Simulation summary

Within r2SCAN+rVV10 shifted to the HSE06 gap, C₂₄H₁₆Mo₃N₄O₉ [C2, monoclinic] is found to have a refractive index (589 nm, 3° from c) of 1.74, a b-axis refractive index at 589 nm of 2.12 and a 589 nm index of refraction with vibration direction approximately normal to (100) of 2.27.
Rb3Np3ZrS8 [R-3m] was studied in r2SCAN+rVV10 shifted to the HSE06 gap, where its ordinary-ray index of refraction at a wavelength of 589 nm equals 2.85 and its refractive index n_c at 589 nm equals 2.22.
Within r2SCAN shifted to the HSE06 gap, BaTi₄P₆O₂₄ [R-3, rhombohedral] is found to have an ordinary-ray index of refraction at a wavelength of 589 nm of 1.86 and a refractive index n_c at 589 nm of 1.88.
Ag3PtF7 [Cm] was studied in r2SCAN shifted to the HSE06 gap, where its b-axis refractive index at 589 nm equals 1.91, its refractive index at 589 nm in a direction 24° from the a axis equals 1.92 and its refractive index (589 nm, 52° from c) equals 1.99.
V₂Cd₂CuO₈ [P-1, triclinic] was studied in r2SCAN shifted to the HSE06 gap, where its refractive index (589 nm, 44° from c) equals 2.01, its refractive index at 589 nm in a direction 26° from the b axis equals 2.10 and its refractive index at 589 nm in a direction 14° from the a axis equals 2.18.
GaCoDy₃Se₇ [P6₃, hexagonal] was studied in r2SCAN shifted to the HSE06 gap, where its ordinary-ray index of refraction at a wavelength of 589 nm equals 2.83 and its refractive index n_c at 589 nm equals 2.99.
CrPbKF₆ [P-31c, trigonal] was studied in r2SCAN+U shifted to the HSE06 gap, where its ordinary-ray index of refraction at a wavelength of 589 nm equals 1.61 and its refractive index n_c at 589 nm equals 1.59.
Within r2SCAN shifted to the HSE06 gap, Ga₂SrP₂ [P2/m, monoclinic] is found to have a b-axis refractive index at 589 nm of 3.64, a refractive index (589 nm, 17° from c) of 3.71 and a refractive index at 589 nm in a direction 10° from the a axis of 3.88.
Within r2SCAN shifted to the HSE06 gap, La₂PbCaO₆ [R3, rhombohedral] is found to have an ordinary-ray index of refraction at a wavelength of 589 nm of 2.12 and a refractive index n_c at 589 nm of 2.06.
Within r2SCAN shifted to the HSE06 gap, UPaKO₆ [Imma, orthorhombic] is found to have a refractive index n along [100] at λ = 589 nm of 1.93, a b-axis refractive index at 589 nm of 1.94 and a refractive index n_c at 589 nm of 1.94.
C14H8ClCrHgNO3 [P21] was studied in r2SCAN+rVV10 shifted to the HSE06 gap, where its refractive index (589 nm, 27° from c) equals 2.01, its b-axis refractive index at 589 nm equals 2.03 and its refractive index at 589 nm in a direction 18° from the a axis equals 2.07.
Within r2SCAN+rVV10 shifted to the HSE06 gap, C22H34N2Ni2O20 [P-1] is found to have a refractive index at 589 nm in a direction 27° from the a axis of 1.50, a refractive index at 589 nm in a direction 25° from the b axis of 1.77 and a refractive index (589 nm, 25° from c) of 1.78.
HfNa₂GeTe₄ [P2/m, monoclinic] was studied in r2SCAN+rVV10 shifted to the HSE06 gap, where its refractive index at 589 nm in a direction 41° from the a axis equals 4.50, its refractive index (589 nm, 24° from c) equals 4.43 and its b-axis refractive index at 589 nm equals 4.19.
YbKSiS₄ [P2₁, monoclinic] was studied in r2SCAN shifted to the HSE06 gap, where its refractive index at 589 nm approximately along c* equals 2.43, its refractive index at 589 nm in a direction 11° from the b axis equals 2.86 and its refractive index at 589 nm in a direction 13° from the a axis equals 2.99.
Co3SnO8 [P63mc] was studied in r2SCAN+U shifted to the HSE06 gap, where its ordinary-ray index of refraction at a wavelength of 589 nm equals 3.08 and its refractive index n_c at 589 nm equals 2.72.
Within r2SCAN shifted to the HSE06 gap + spin-orbit coupling, Bi₄O₄I₃Cl [Amm2, orthorhombic] is found to have a refractive index n along [100] at λ = 589 nm of 3.16, a b-axis refractive index at 589 nm of 3.10 and a refractive index n_c at 589 nm of 2.74.
Mo₃TlRb₂F₁₂ [C2/m, monoclinic] was studied in r2SCAN+U shifted to the HSE06 gap, where its b-axis refractive index at 589 nm equals 1.59, its refractive index n along [100] at λ = 589 nm equals 1.59 and its refractive index along c* at a wavelength of 589 nm equals 1.62.
Within r2SCAN shifted to the HSE06 gap, NH₄ZrSnF₇ [Pmna, orthorhombic] is found to have a refractive index n along [100] at λ = 589 nm of 1.64, a b-axis refractive index at 589 nm of 1.64 and a refractive index n_c at 589 nm of 1.66.
C₁₂S₂Cl₁₀ [C2/c, monoclinic] was studied in r2SCAN+rVV10 shifted to the HSE06 gap, where its refractive index at 589 nm approximately along c* equals 1.74, its b-axis refractive index at 589 nm equals 2.14 and its refractive index at 589 nm in a direction 9° from the a axis equals 2.16.
Pu₂CoZnO₈ [Cmmm, orthorhombic] was studied in r2SCAN+U shifted to the HSE06 gap, where its refractive index n along [100] at λ = 589 nm equals 2.77, its b-axis refractive index at 589 nm equals 2.44 and its refractive index n_c at 589 nm equals 3.34.
K2MnIn2O6 [C2/m] was studied in r2SCAN+U shifted to the HSE06 gap, where its refractive index along c* at a wavelength of 589 nm equals 1.89, its refractive index n along [100] at λ = 589 nm equals 2.07 and its b-axis refractive index at 589 nm equals 2.08.
C₂₄H₂₃NO₅S [P1, triclinic] was studied in r2SCAN+rVV10 shifted to the HSE06 gap, where its refractive index at 589 nm in a direction 39° from the b axis equals 1.63, its refractive index at 589 nm in a direction 30° from the a axis equals 1.83 and its refractive index (589 nm, 27° from c) equals 1.98.
Cd₃Rb₄Cl₁₀ [I4/mmm, tetragonal] was studied in r2SCAN+rVV10 shifted to the HSE06 gap, where its ordinary-ray index of refraction at a wavelength of 589 nm equals 1.74 and its refractive index n_c at 589 nm equals 1.75.
NdIBr₂ [C2/m, monoclinic] was studied in r2SCAN+rVV10 shifted to the HSE06 gap, where its refractive index (589 nm, 27° from c) equals 1.95, its refractive index at 589 nm in a direction 45° from the a axis equals 2.01 and its b-axis refractive index at 589 nm equals 2.03.
Within r2SCAN+U shifted to the HSE06 gap, CuFeP₂O₈ [P2₁/m, monoclinic] is found to have a refractive index at 589 nm in a direction 29° from the a axis of 1.78, a b-axis refractive index at 589 nm of 2.26 and a refractive index (589 nm, 35° from c) of 3.06.
Within r2SCAN+U shifted to the HSE06 gap, TcNiTlF₆ [Imma, orthorhombic] is found to have a refractive index n along [100] at λ = 589 nm of 1.83, a b-axis refractive index at 589 nm of 1.71 and a refractive index n_c at 589 nm of 1.70.
Within r2SCAN shifted to the HSE06 gap, BaLiBO₃ [P2₁/c, monoclinic] is found to have a refractive index at 589 nm in a direction 27° from the a axis of 1.70, a b-axis refractive index at 589 nm of 1.74 and a refractive index (589 nm, 55° from c) of 1.76.
Within r2SCAN+rVV10 shifted to the HSE06 gap, C12H14O2 [P-1] is found to have a refractive index (589 nm, 31° from c) of 1.54, a refractive index at 589 nm in a direction 38° from the b axis of 1.82 and a refractive index (589 nm, 60° from c) of 2.47.
MoWTe₂Se₂ [P-6m2, hexagonal] was studied in r2SCAN+rVV10 shifted to the HSE06 gap, where its ordinary-ray index of refraction at a wavelength of 589 nm equals 4.48 and its refractive index n_c at 589 nm equals 3.65.
MnZn₂SiO₆ [P2₁, monoclinic] was studied in r2SCAN+U shifted to the HSE06 gap, where its refractive index (589 nm, 23° from c) equals 2.06, its refractive index at 589 nm in a direction 17° from the a axis equals 2.12 and its b-axis refractive index at 589 nm equals 2.20.
Within r2SCAN shifted to the HSE06 gap, PtPr₂O₄ [Cmce, orthorhombic] is found to have a refractive index n along [100] at λ = 589 nm of 2.17, a b-axis refractive index at 589 nm of 2.74 and a refractive index n_c at 589 nm of 2.74.
Rb2La2US6 [C2/m] was studied in r2SCAN+rVV10 shifted to the HSE06 gap, where its refractive index along c* at a wavelength of 589 nm equals 1.97, its refractive index at 589 nm in a direction 9° from the a axis equals 2.15 and its index of refraction at 589 nm for light polarized almost perpendicular to the ac-plane equals 2.15.